First-principles data

Compound & Symmetry & Theory & Polarization extinction ratio (PER) of the wire grid at 248 nm [dB] & Pass-axis transmittance of the wire grid at 248 nm [%] \\
\hline
Na25Bi3O18 & P-3 & Meep, on r²SCAN+rVV10 with the gap of HSE06 & 8.0 & 65 \\
tetragonal Ge$_{5}$AsTe$_{4}$ & I4/mmm & Meep, on r²SCAN+rVV10 & 10.2 & 41 \\